First-principles data

crystal; space group; method; result
NaLiH₆Si₄O₁₂; Cc; r²SCAN; "cell volume V 995.6 Å³; number of formula units Z 4; volume per atom 10.37 Å³"
ordered Na₀.₅Li₀.₅Ta₀.₅Nb₀.₅O₃; R3; r²SCAN; "cell volume V (hexagonal axes) 339.8 Å³; number of atoms in the cell 30"
Pr7SiBr12; R-3; r2SCAN+rVV10; cell volume V (hexagonal axes, 60 atoms) 2001 Å³
thallium molybdenum sulfide Tl₄MoS₄; P-43m; AM05; cell volume V (Z = 1) 254.4 Å³